Simulation summary

Crystal & Symmetry & System & Theory & Remark & Result \\
\hline
PtNiAl$_{2}$ & No. 225 & - & r2SCAN & - & DOS within ~0.2 eV of E$_{F}$ 0.372 states/eV per atom; average band velocity magnitude at E$_{F}$ 8.250 10⁵ m/s; G$_{Hill}$ 52.68 GPa; Young's modulus (Voigt–Reuss–Hill average) 144.9 GPa; stiffness matrix element C11 216.4 GPa; stiffness matrix element C12 182.6 GPa \\
AgTlRuF6 & F-43m & - & r2SCAN & doubtful: the average over energy may be far from the value at the Fermi level itself, and can even change the other way & DOS within ~0.2 eV of E$_{F}$ 0.831 states/eV per atom \\
Y$_{2}$IrSi$_{2}$ & - & thin (100)-oriented layer, thickness t ≈ 13 Å (ordered-cell indices), Sc substitution at the outermost Y sites & HISS+SOC & - & DOS within ~0.2 eV of E$_{F}$ 0.425 states/eV per atom \\
TaRhCu4 & F-43m & - & WC & - & DOS within ~0.2 eV of E$_{F}$ 0.290 states/eV per atom \\
SrRhGa$_{3}$(100) surface & No. 107 & 6.5 Å thick layer & rev-vdW-DF2 & - & DOS within ~0.2 eV of E$_{F}$ 0.662 states/eV per atom \\
GaAl$_{4}$N$_{2}$As$_{3}$ & No. 160 & +0.75% (0001) biaxial strain & HSE06 & - & DOS within ~0.2 eV of E$_{F}$ 0.026 states/eV per atom; total energy per atom referenced to zero strain 1.190 meV atom⁻¹; direction-averaged in-plane stress σ$_{ip}$ (positive for tension) 1.441 GPa \\
LaAgO$_{3}$ & No. 221 & - & PBEsol & - & DOS within ~0.2 eV of E$_{F}$ 0.172 states/eV per atom \\
Mg$_{2}$Ni$_{2}$Al & No. 71 & [001], [100] shear strain component = +4.5% & BEEF-vdW & - & DOS within ~0.2 eV of E$_{F}$ 0.452 states/eV per atom; total energy per atom referenced to zero strain 3.984 meV atom⁻¹; shear stress 1.831 GPa \\
Sc$_{3}$GaN & No. 221 & - & SCAN & - & DOS within ~0.2 eV of E$_{F}$ 0.446 states/eV per atom \\
Cr4Al & I4/m & (110) surface, 13.6 Å film & HSE03 & - & DOS within ~0.2 eV of E$_{F}$ 0.428 states/eV per atom \\
Ge$_{4}$Si$_{3}$C & No. 6 & -3.6% (100) biaxial strain, out-of-plane dimension fixed & r2SCAN & - & DOS within ~0.2 eV of E$_{F}$ 0.122 states/eV per atom; total energy per atom referenced to zero strain 37.38 meV atom⁻¹; direction-averaged in-plane stress σ$_{ip}$ (positive for tension) -9.525 GPa \\
WMoSiGe3 & Amm2 & - & HSE12+SOC & - & DOS within ~0.2 eV of E$_{F}$ 0.052 states/eV per atom \\
LaPt$_{2}$Zn$_{3}$ & No. 191 & - & PBEsol+SOC & doubtful & DOS within ~0.2 eV of E$_{F}$ 0.455 states/eV per atom \\
Mn$_{3}$Fe$_{2}$Ni$_{2}$ & No. 44 & at a pressure of 15 GPa & PBEsol & doubtful & DOS within ~0.2 eV of E$_{F}$ 1.198 states/eV per atom; spin polarization P close to the Fermi level 3.00 %; largest atomic spin magnetic moment 1.540 μ_B \\
Ru$_{5}$Ge & No. 65 & cell parameters taken from Ni$_{5}$Ge & PBEsol & - & DOS within ~0.2 eV of E$_{F}$ 0.851 states/eV per atom \\
Ca4PdIn & C2/c & (001) surface, 11.2 Å film & SOGGA & - & DOS within ~0.2 eV of E$_{F}$ 0.642 states/eV per atom \\
K$_{2}$AlF$_{6}$ & No. 164 & at a pressure of 20 GPa & r2SCAN & - & DOS within ~0.2 eV of E$_{F}$ 1.173 states/eV per atom \\
ZrTaS$_{4}$ & No. 8 & - & HISS & - & DOS within ~0.2 eV of E$_{F}$ 0.555 states/eV per atom \\
rocksalt NbC & - & [110], [001] shear strain component = +2.25% & PBEsol & doubtful: the differences between the cells may be largely numerical noise or rounding & DOS within ~0.2 eV of E$_{F}$ 0.359 states/eV per atom; average band velocity magnitude at E$_{F}$ 8.120 10⁵ m/s \\
RhZn$_{2}$Al$_{6}$ & No. 189 & - & LDA & doubtful & DOS within ~0.2 eV of E$_{F}$ 0.361 states/eV per atom \\
YTiPd$_{6}$ & No. 25 & - & mBEEF & - & DOS within ~0.2 eV of E$_{F}$ 0.373 states/eV per atom \\
WSnS4 & Cm & on the lattice of WSnSe4 & r2SCAN & - & DOS within ~0.2 eV of E$_{F}$ 0.291 states/eV per atom \\
Sb & No. 229 & at a pressure of 1 GPa & MN15-L & - & DOS within ~0.2 eV of E$_{F}$ 0.601 states/eV per atom; average band velocity magnitude at E$_{F}$ 14.79 10⁵ m/s \\
HfTiBS & No. 164 & - & r2SCAN+SOC & - & DOS within ~0.2 eV of E$_{F}$ 0.447 states/eV per atom \\
Lu$_{3}$PbC & No. 221 & cell parameters taken from Lu$_{3}$SnC & PBEsol & - & DOS within ~0.2 eV of E$_{F}$ 0.411 states/eV per atom; G$_{Hill}$ 73.42 GPa; Young's modulus (Voigt–Reuss–Hill average) 176.7 GPa; stiffness matrix element C11 216.9 GPa; stiffness matrix element C12 40.27 GPa; stiffness matrix element C44 64.89 GPa \\
B2 IrAl & - & +1% [110] uniaxial strain & PBEsol & doubtful & DOS within ~0.2 eV of E$_{F}$ 0.331 states/eV per atom; average band velocity magnitude at E$_{F}$ 4.022 10⁵ m/s \\
La$_{4}$O & No. 221 & -0.8% (110) biaxial strain & HSE06 & - & DOS within ~0.2 eV of E$_{F}$ 0.974 states/eV per atom; total energy per atom referenced to zero strain 1.005 meV atom⁻¹; direction-averaged in-plane stress σ$_{ip}$ (positive for tension) -0.716 GPa \\
Ta$_{2}$Nb$_{9}$(001) surface & No. 12 & 6.2 Å thick layer & r2SCAN & - & DOS within ~0.2 eV of E$_{F}$ 0.968 states/eV per atom \\
GaRh$_{3}$ & No. 139 & - & WC & - & DOS within ~0.2 eV of E$_{F}$ 0.822 states/eV per atom; average band velocity magnitude at E$_{F}$ 2.244 10⁵ m/s \\
CrIr$_{2}$Zn & No. 123 & - & SOGGA & - & DOS within ~0.2 eV of E$_{F}$ 0.670 states/eV per atom; average band velocity magnitude at E$_{F}$ 4.938 10⁵ m/s; G$_{Hill}$ 141.5 GPa; Young's modulus (Voigt–Reuss–Hill average) 363.1 GPa; stiffness matrix element C11 562.2 GPa; stiffness matrix element C12 113.0 GPa \\
Ba$_{2}$AgHg$_{4}$Sb$_{3}$ & No. 115 & - & vdW-DF-cx & doubtful & DOS within ~0.2 eV of E$_{F}$ 0.376 states/eV per atom \\
HfPdCu & No. 129 & - & TPSS & - & DOS within ~0.2 eV of E$_{F}$ 0.323 states/eV per atom \\